Simulation summary

Ir2O2F3 (space group C2/c) was studied in r²SCAN+D3(BJ), where its unit cell volume equals 314.2 Å³ and its number of atoms in the cell equals 28.